Formula	Space group	Theory	Result
CoNbSi2	Pmmm, orthorhombic	PET-OMat-S (machine-learned potential)	unit cell volume (Z = 1) 53.51 Å³
ScGaAl2O6	Cm, monoclinic	MACE-MPA-0 (machine-learned potential)	unit cell volume (Z = 2) 203.9 Å³
RbAlAsH	P6_3mc, hexagonal	LDA	unit cell volume (8 atoms) 176.0 Å³
C2H7N3S2	P-1, triclinic	r²SCAN+D3(BJ)	unit cell volume 269.7 Å³; number of formula units Z 2
Rb2CdZn3F12	R-3m, rhombohedral	r2SCAN	unit cell volume (hexagonal axes, 54 atoms) 834.3 Å³; volume per atom 15.45 Å³
Sr4Fe4O11	Pmmm	r2SCAN	unit cell volume (Z = 1) 227.8 Å³
MgPb2ZnSe4	P-42m, tetragonal	HSEsol	unit cell volume 244.9 Å³; number of atoms in the cell 8
Cu3GeO4	Cmcm	r²SCAN+rVV10	unit cell volume 427.8 Å³; number of atoms in the cell 32
RbLaSe2	R-3m	PBEsol	unit cell volume (hexagonal axes, Z = 3) 396.0 Å³
Hf4S5TeSe2	Cm	PBEsol	unit cell volume (24 atoms) 567.8 Å³
yttrium triiodide	R-3, rhombohedral	PBE+D3(BJ)	unit cell volume (hexagonal axes) 988.6 Å³; number of atoms in the cell 24
Cs3O4F	I4/mmm, tetragonal	HSEsol	unit cell volume 367.5 Å³; number of formula units Z 2; volume per atom 22.97 Å³
HfTi7O16	P1, triclinic	PBEsol	unit cell volume 262.3 Å³; number of atoms in the cell 24
Sr2BiSbO6	R-3, rhombohedral	r²SCAN+D4	unit cell volume (hexagonal axes, 30 atoms) 440.8 Å³; volume per atom 14.69 Å³
Li8ZrO6	R-3	SevenNet-l3i5+D3(BJ) (machine-learned potential)	unit cell volume (hexagonal axes) 396.4 Å³; number of formula units Z 3
Ta4NiAl11	C222, orthorhombic	LDA	unit cell volume (32 atoms) 481.1 Å³
TiNbC2	P4/mmm, tetragonal	r2SCAN	unit cell volume (4 atoms) 42.92 Å³; volume per atom 10.73 Å³
Sb2AlNAs2	P3m1, trigonal	PET-OMAD-S (machine-learned potential)	unit cell volume (Z = 1) 139.8 Å³
Ti4Ru2NiAl9	P4mm, tetragonal	HSE06	unit cell volume (Z = 1) 235.2 Å³; volume per atom 14.70 Å³
ZnHgTe2	P-4m2, tetragonal	r²SCAN+D3(BJ)-ATM	unit cell volume 125.6 Å³; number of atoms in the cell 4
L12 Pd3Pb	-	r²SCAN+D3	unit cell volume (4 atoms) 66.20 Å³
BaScSn	P4/nmm	PBEsol	unit cell volume 196.5 Å³; number of formula units Z 2
BaSb	P6_3/mmc, hexagonal	revPBE0	unit cell volume 172.6 Å³; number of formula units Z 2; volume per atom 43.15 Å³
Zr2TcCo	Fm-3m, cubic	r2SCAN	unit cell volume (16 atoms) 273.1 Å³